Sr3Y2UN6 in #12; DFT (r2SCAN); minimum U–N interatomic distance: 2.24 Å; minimum Y–N interatomic distance: 2.45 Å; minimum Sr–N interatomic distance: 2.64 Å
Y2Zr3Ni4 in #14; DFT (r2SCAN); minimum Zr–Ni interatomic distance: 2.56 Å; Ni–Ni nearest-neighbor distance: 2.57 Å; minimum Y–Ni interatomic distance: 2.81 Å
PbCu2F6 in #12; DFT (r2SCAN); minimum Cu–F interatomic distance: 1.89 Å; minimum Pb–F interatomic distance: 2.45 Å
C5H5NOS in Pna21; r2SCAN+rVV10; minimum C–H interatomic distance: 1.08 Å; minimum C–O interatomic distance: 1.23 Å; minimum C–N interatomic distance: 1.31 Å; C–C nearest-neighbor distance: 1.39 Å; minimum C–S interatomic distance: 1.71 Å